Computed values

When V2Te3Se (space group Pm) is calculated with r2SCAN+rVV10, the states at the Fermi level per eV per atom of its element (V 3d) is 0.80, the states at the Fermi level per eV per atom of its element (Te 5s) is 0.007, the states at the Fermi level per eV per atom of its element (Te 5p) is 0.27 and the states at the Fermi level per eV per atom of its element (Se 4p) is 0.16.
When Ti3Pt2Ga (space group P4/mmm) is calculated with r2SCAN, the Neel temperature is 239 K, the mean field temperature is 431 K and the magnon bandwidth is 724 meV.
When a silicon-site vacancy in β-triboron silicide (8h position, fractional coordinates 0, 0.15, 0.0, optimal growth conditions for forming this defect) is calculated with r2SCAN with HSE06 band edges (remark: further charges may be stable), the formation energy with Fermi level at valence band top (charge +2) is 3.23 eV, the formation energy with Fermi level at valence band top (charge +1) is 2.88 eV, the formation energy with Fermi level at valence band top (charge 0) is 2.86 eV, the formation energy with Fermi level at valence band top (charge -1) is 4.37 eV and the formation energy with Fermi level at valence band top (charge -2) is 6.80 eV.
When Li4AlTcO6 (space group C2) is calculated with r2SCAN, the states at the Fermi level is 0.039 per eV per atom.
When MoPt3 (space group Pmmn) is calculated with optPBE-vdW, the density of states within about 0.2 eV of the Fermi level is 0.748 states/eV per atom.
When ZnMnO(PO4) (space group C2/c) is calculated with r2SCAN+U, the volume is 11.3 Å³ per atom.
We ran r2SCAN on Y2RuRh (space group Fm-3m) and found that its unscreened plasma energy of free electrons is 5.94 eV, its lowest plasmon is 10.60 eV, its plasmonic quality −ε1/ε2 at 633 nm is 0.48, its sunlight absorbed by an opaque piece is 40 %, its daylight through a 10 nm film is 43 % and its mean interband ε2 from 800 to 2500 nm is 27.
When Ca(N3)2 (calcium diazide) (space group Fddd) (at 300 kelvin) is calculated with r2SCAN, the frequency below which heat is carried in 100 nm grains (50%) is 90 cm-1 and the frequency below which heat is carried in 100 nm grains (90%) is 190 cm-1.